| Crystal | Symmetry | Method | Result |
|---|---|---|---|
| rhombohedral InAl₇As₅Sb₃ | R3m, No. 160 | PET-OMat-S+D3(BJ) (machine-learned potential) | unit cell volume (hexagonal axes) 1237 Å³; number of formula units Z 3 |
| monoclinic Pd₃SnO₈ | P2₁/m, No. 11 | DFT-r2SCAN | unit-cell volume (Z = 4) 584.6 Å³ |